monoclinic SnSi5Ge6 (#8)
functional: GFN1-xTB (tight binding)
cell volume (Z = 2): 570.8 Å³